Calculated properties

a test of r2SCAN+U's magnetic order (no splitting calculated) gives CuMoO₄-III (remark: not an altermagnet) a mean altermagnetic spin-splitting energy calculated with the HSE06 hybrid functional of 0.000 eV.
a test of r2SCAN+U's magnetic order (no splitting calculated) predicts that infinite-layer SrCuO2 (P4/mmm) (remark: not an altermagnet) has a mean altermagnetic spin-splitting energy calculated with the HSE06 hybrid functional of 0.000 eV.
a test of r2SCAN+U's magnetic order (no splitting calculated) gives β-FeMoO4 (C2/m) (remark: not an altermagnet) a mean altermagnetic spin-splitting energy calculated with the HSE06 hybrid functional of 0.000 eV.